First-principles data

Crystal; Symmetry; Theory; ρ [g cm⁻³]; Energy above the convex hull of competing phases [meV per atom]
HfV4O6; Pnma; r²SCAN+U; 6.64; 53